DFT results

monoclinic LiTl$_2$IrO$_6$ (C2/m) by r2SCAN meta-GGA => net magnetic moment μ 0.19 μ_B/atom
monoclinic Cs$_2$Li$_2$SnI$_6$ (C2/m) by r2SCAN+rVV10 => first-neighbor distance r(Li–I) 2.61 Å, first-neighbor distance r(Sn–I) 3.16 Å, first-neighbor distance r(Cs–I) 3.84 Å